Simulation summary

When P63/mmc GaSe(0001) on Fm-3m Rb2S(111) is calculated with r2SCAN+rVV10 with HSE06 band edges, the hole barrier from the film into the substrate is -1.14 eV and the electron barrier from the substrate into the film is -2.31 eV.
When Ag₅HgSbO₆ (space group P3̄1c) is calculated with r2SCAN, the Drude plasma energy ħΩ_p is 0.45 eV, the root-mean-square Fermi velocity is 2.08 ×10⁵ m/s, the ρλ is 668 ×10⁻¹⁶ Ω m², the minimum plasma energy ħω_p is 0.43 eV, the plasma frequency along the direction where it is highest is 0.46 eV and the ρλ product along the best axis is 647 ×10⁻¹⁶ Ω m².
We ran PBEsol on K₂AlInTe₄ (space group I4̄2m) and found that its lowest zone-centre optic mode frequency (negative when imaginary) is 51.88 cm-1, its relative permittivity εr (electronic contribution, averaged over directions) is 7.362 and its directionally averaged long-wavelength refractive index is 2.713.
We ran r2SCAN+rVV10 on a vertical GeBi₂Te₄/MoSeTe heterostructure of monolayers and found that its interlayer binding energy is 15.76 meV/Å^2 and its interlayer distance d is 3.84 Å.
When Cs4Au6Se5 (space group P31m) is calculated with r2SCAN+rVV10, the energy above the hull (EAH) is 3 meV atom⁻¹, the E_coh per atom is 3.34 eV atom⁻¹, the ρ is 6.97 g/cc and the formation enthalpy with spin-orbit coupling is -0.684 eV atom⁻¹.
We ran HSE06 on HfPt₂P₂ (space group P3̄m1) and found that its calculated electronic band gap is 0.00 eV.
We ran r2SCAN+rVV10 on ZrTiHfS₆ (space group Cm) and found that its mh* (harmonic average over directions) is 0.710 m_0.
We ran r2SCAN+U and HSE06 on Mn(BF₄)₂ (manganese(II) tetrafluoroborate) (space group Pnma) (remark: has imaginary modes) and found that its frequency of the highest polar LO mode is 1245 cm-1.
When Mo₃Al₂Ge₄ (space group C222) is calculated with r2SCAN, the ρ is 7.78 g/cc, the E_hull (compound itself excluded from the hull) is 13 meV atom⁻¹, the E_coh per atom is 4.61 eV atom⁻¹ and the D(EF) is 0.54 per eV per atom.
When Pm-3m ScF3(110) on P63/mmc K3As(10-10) is calculated with r2SCAN+rVV10 with HSE06 band edges, the hole barrier from the film into the substrate is -7.29 eV and the electron barrier from the substrate into the film is 0.769 eV.
When TaRh₂ (space group I4₁/amd) is calculated with r2SCAN, the Drude plasma energy ħΩ_p is 3.32 eV, the root-mean-square Fermi velocity is 3.71 ×10⁵ m/s, the ρλ is 18.2 ×10⁻¹⁶ Ω m², the minimum plasma energy ħω_p is 2.62 eV, the plasma frequency along the direction where it is highest is 3.62 eV and the ρλ product along the best axis is 15.1 ×10⁻¹⁶ Ω m².
We ran LDA on C₁₆H₄F₆P₂Se₂ (space group P1̄) (at 3 GPa) and found that its calculated smallest valence-to-conduction band gap at the same k-point is 1.365 eV.
We ran r2SCAN on Sr₂MgAu (space group R3m) and found that its average Bader charge of Sr is 0.97 e, its average Bader charge of Mg is 0.94 e and its average Bader charge of Au is -2.88 e.
When Cu₃Ag₃Al₂ (space group Pmm2) (1 + 1 superlattice) is calculated with r2SCAN, the calculated electronic band gap is 0.00 eV.
When the Sb (0001)/Ca-terminated CaTiO₃ (010) interface is calculated with r2SCAN+rVV10, the equilibrium interfacial distance d0 is 3.20 Å.
When B_Si–Mg_Si in low quartz (silica) is calculated with PBE0 (remark: the host may rearrange around B_Si–Mg_Si(+2)), the (2+/0) transition level above the valence band is 0.49 eV.
When holes in Mo₃Se₄S₂ (space group P3m1) is calculated with HSE06 + SOC, the Seebeck coefficient S at T = 600 K and doping concentration 1e+18 cm⁻³ is 633 μV K⁻¹, the Seebeck coefficient S at T = 600 K and doping concentration 1e+19 cm⁻³ is 439 μV K⁻¹, the Seebeck coefficient S at T = 600 K and doping concentration 1e+20 cm⁻³ is 243 μV K⁻¹ and the Seebeck coefficient S at T = 600 K and doping concentration 1e+21 cm⁻³ is 84 μV K⁻¹.
When electrons in ZnS (zinc sulfide) (space group P3m1) is calculated with r2SCAN + SOC, the Seebeck coefficient S at T = 900 K and doping concentration 1e+19 cm⁻³ is -240 μV K⁻¹ and the Seebeck coefficient S at T = 900 K and doping concentration 1e+20 cm⁻³ is -85 μV K⁻¹.
We ran r2SCAN on Zr4Nb2Ga3C3 (space group C2/c) and found that its modulus of rigidity is 97.2 GPa, its modulus of elasticity in tension is 241 GPa, its Poisson's coefficient ν is 0.24, its ρ is 6.89 g/cc, its bulk modulus under hydrostatic loading is 154 GPa and its universal elastic anisotropy index is 0.06.
When Cr3Si-type Mo₃Sn (at 300 K) is calculated with r2SCAN, the cutoff frequency for 50% of the phonon heat transport is 100 cm-1 and the cutoff frequency for 90% of the phonon heat transport is 191 cm-1.
We ran r2SCAN on Ti3Te (space group P21/m) and found that its worst-axis ρ0λ is 44.8 ×10⁻¹⁶ Ω m².
When Na₂Te₂O₇ (space group Imma) is calculated with r2SCAN + SOC (remark: The holes are so heavy that they may hop rather than move in bands, which the calculation assumes), the σ/τ (undoped, 900 K) is 0.00068 ×10¹⁸ per Ω m s.
We ran r2SCAN on LaMgPd₄Al₂ (space group R3̄m) and found that its Drude plasma energy ħΩ_p is 4.88 eV, its root-mean-square Fermi velocity is 5.96 ×10⁵ m/s, its ρλ is 13.4 ×10⁻¹⁶ Ω m², its minimum plasma energy ħω_p is 3.87 eV, its plasma frequency along the direction where it is highest is 5.32 eV and its ρλ product along the best axis is 11.4 ×10⁻¹⁶ Ω m².
When KAg₂SbS₄ (space group I4̄2m) is calculated with r2SCAN, averaged at 300 K, over all directions, the avg. mh* is 0.68 m_0.